Simulation summary

Ba7PtAg4 (Cm) by DFT-r2SCAN → energy above the convex hull 70 meV per atom, cohesion energy 2.92 eV atom⁻¹, density of states at the Fermi level 0.67 per eV per atom, bare linear specific-heat coefficient γb 19.0 mJ/(mol K²), mass per unit volume 5.23 g/cm3, E_form (SOC) -0.288 eV atom⁻¹
Rb2U2VSe6 (C2/m) by r2SCAN+rVV10 → energy above the convex hull 20 meV per atom, cohesion energy 4.63 eV atom⁻¹, density of states at the Fermi level 0.19 per eV per atom, bare linear specific-heat coefficient γb 5.0 mJ/(mol K²), mass per unit volume 5.70 g/cm3, E_form (SOC) -1.471 eV atom⁻¹
CH3O3PSn (tin(II) methylphosphonate) (P2_1/c) by r2SCAN+rVV10 → S_vib(50 K) 19.8 J/(mol K), S_vib(100 K) 50.4 J/(mol K), S_vib(200 K) 103.5 J/(mol K), S_vib(298 K) 145.8 J/(mol K), S_vib(600 K) 245.7 J/(mol K), S_vib(1000 K) 336.6 J/(mol K)
ordered Mg0.25Hg0.75S (P-43m) by DFT-r2SCAN → softest optical mode frequency at q = 0 (negative if unstable) 18.77 cm⁻¹, orientation-averaged linear thermal expansion coefficient αL(300 K) 3.136 ppm/K, Grüneisen coefficient at a temperature of 300 K 0.364, heat capacity at 300 K under constant pressure 46.28 J/(mol K), entropy (298.15 K) 79.52 J/(mol K)
LaScF6 (Fm-3m) by DFT-r2SCAN → molar heat capacity at constant volume at 50 K 57.6 J/(mol K), molar heat capacity at constant volume at 100 K 106.4 J/(mol K), molar heat capacity at constant volume at 200 K 154.4 J/(mol K), molar heat capacity at constant volume at 298 K 174.4 J/(mol K), molar heat capacity at constant volume at 600 K 192.0 J/(mol K), molar heat capacity at constant volume at 1000 K 196.8 J/(mol K)
K2Mg5Sn3 (I4/mmm) by DFT-r2SCAN → energy above the convex hull 0.0 meV per atom, cohesion energy 2.28 eV atom⁻¹, density of states at the Fermi level 0.29 per eV per atom, bare linear specific-heat coefficient γb 6.8 mJ/(mol K²), mass per unit volume 3.20 g/cm3, E_form (SOC) -0.275 eV atom⁻¹
HgCdTeSe (R3m) by r2SCAN+rVV10, harmonic, at constant volume → molar heat capacity at constant volume at 298 K (harmonic, r²SCAN) 97.2 J/(mol K)
Mn5B3 (I4/mcm) by DFT-r2SCAN → S_vib(50 K) 2.4 J/(mol K), S_vib(100 K) 21.6 J/(mol K), S_vib(200 K) 80.0 J/(mol K), S_vib(298 K) 134.4 J/(mol K), S_vib(600 K) 253.6 J/(mol K), S_vib(1000 K) 351.2 J/(mol K)
ordered W0.5Mo0.5O3 (P4/nmm), temperature: 600 by self-consistent phonons (a learned potential corrected by r2SCAN+U, on DFT's structure as the potential relaxed it when warm) → static ω_min in the supercell (SCPH, 600 K, r2SCAN+U-corrected MLIP) -23 cm⁻¹, lowest static phonon frequency among cell-doubling modes, from SCPH at 600 K using an r2SCAN+U-corrected interatomic potential -23 cm⁻¹, static frequency of the lowest Γ-point optical phonon at 600 K (SCPH, r2SCAN+U-corrected potential) -21 cm⁻¹, degree of anharmonicity σ at 600 K (SCPH, potential corrected to r2SCAN+U) 0.43, vibrational free energy F_vib at 600 K from SCPH with an r2SCAN+U-corrected potential -43.0 meV per atom, S_vib at 600 K (SCPH, r2SCAN+U-corrected MLIP) 134.0 J/(mol K)
Hf2V3Ru (R-3m) by DFT-r2SCAN → energy above the convex hull 0.0 meV per atom, cohesion energy 5.84 eV atom⁻¹, density of states at the Fermi level 0.78 per eV per atom, bare linear specific-heat coefficient γb 11.04 mJ/(mol K²), mass per unit volume 10.51 g/cm3, E_form (SOC) -0.338 eV atom⁻¹
amorphous Hf50Y26Si24 oxide by r2SCAN+rVV10 (remark: a learned potential made the glass) → S_vib(300 K) 2.30 k_B per atom, zero-point vibrational energy (ZPVE) 74.8 meV per atom
HfCrP (Pnma) by DFT-r2SCAN → energy above the convex hull 11 meV per atom, cohesion energy 5.36 eV atom⁻¹, density of states at the Fermi level 0.25 per eV per atom, bare linear specific-heat coefficient γb 1.80 mJ/(mol K²), mass per unit volume 9.75 g/cm3, E_form (SOC) -0.947 eV atom⁻¹
ScZrTi (P-6m2) by DFT-r2SCAN → energy above the convex hull 83 meV per atom, cohesion energy 4.73 eV atom⁻¹, density of states at the Fermi level 0.96 per eV per atom, bare linear specific-heat coefficient γb 6.78 mJ/(mol K²), mass per unit volume 4.76 g/cm3
GaAlSbAs (R3m) by r2SCAN+rVV10, harmonic → highest phonon frequency calculated with r2SCAN 374 cm⁻¹, entropy of lattice vibrations at 298 K at the r2SCAN level 131.2 J/(mol K), largest imaginary phonon frequency (r2SCAN, given as negative, 0 if none) 0 cm⁻¹, r2SCAN rms vibrational amplitude of Sb per Cartesian direction at 0 K 0.0389 angstrom, average vibrational frequency of Sb (r2SCAN) 129 cm⁻¹, Sb-sublattice mean force constant at the r2SCAN level 171 N/m
Zr3Sn (Pm-3m) by DFT-r2SCAN → energy above the convex hull 30 meV per atom, cohesion energy 5.48 eV atom⁻¹, density of states at the Fermi level 0.98 per eV per atom, bare linear specific-heat coefficient γb 9.24 mJ/(mol K²), mass per unit volume 7.31 g/cm3, E_form (SOC) -0.393 eV atom⁻¹
ordered Mg2Ge0.5Sn0.5 (R-3m) by PET-OMAD-S (machine-learned potential) → entropy (298.15 K) 99.39 J/(mol K)
V2CuRuNi2Ga2 (C222) by PBEsol+DMFT → electronic heat capacity coefficient 20.552 mJ/(mol K²)
Sc5Ir (C2/m) by DFT-r2SCAN → energy above the convex hull 86 meV per atom, cohesion energy 4.92 eV atom⁻¹, density of states at the Fermi level 0.78 per eV per atom, bare linear specific-heat coefficient γb 11.10 mJ/(mol K²), mass per unit volume 5.20 g/cm3, E_form (SOC) -0.375 eV atom⁻¹
Si0.36Al0.35Hf0.29O1.825 glass by r2SCAN+rVV10 (remark: a learned potential made the glass) → S_vib(300 K) 1.89 k_B per atom, zero-point vibrational energy (ZPVE) 89.0 meV per atom
Mg5Au6In (Immm) by DFT-r2SCAN → energy above the convex hull 6 meV per atom, cohesion energy 3.17 eV atom⁻¹, density of states at the Fermi level 0.25 per eV per atom, bare linear specific-heat coefficient γb 7.1 mJ/(mol K²), mass per unit volume 10.98 g/cm3, E_form (SOC) -0.556 eV atom⁻¹
Hf3Pd4P4 (Pm) by DFT-r2SCAN → energy above the convex hull 10 meV per atom, cohesion energy 5.46 eV atom⁻¹, density of states at the Fermi level 0.09 per eV per atom, bare linear specific-heat coefficient γb 2.3 mJ/(mol K²), mass per unit volume 9.88 g/cm3, E_form (SOC) -0.997 eV atom⁻¹
Tl2HgGeTe4 (I-42m) by r2SCAN+rVV10 → molar heat capacity at constant volume at 50 K 131.2 J/(mol K), molar heat capacity at constant volume at 100 K 172.0 J/(mol K), molar heat capacity at constant volume at 200 K 191.2 J/(mol K), molar heat capacity at constant volume at 298 K 196.0 J/(mol K), molar heat capacity at constant volume at 600 K 198.4 J/(mol K), molar heat capacity at constant volume at 1000 K 199.2 J/(mol K)
BaLa2Ag2In2 (R-3m) by DFT-r2SCAN → energy above the convex hull 87 meV per atom, cohesion energy 3.33 eV atom⁻¹, density of states at the Fermi level 0.68 per eV per atom, bare linear specific-heat coefficient γb 11.13 mJ/(mol K²), mass per unit volume 6.52 g/cm3
Ti2Au8Zn (C2/m) by DFT-r2SCAN → energy above the convex hull 59 meV per atom, cohesion energy 3.74 eV atom⁻¹, density of states at the Fermi level 0.43 per eV per atom, bare linear specific-heat coefficient γb 11.1 mJ/(mol K²), mass per unit volume 15.33 g/cm3, E_form (SOC) -0.285 eV atom⁻¹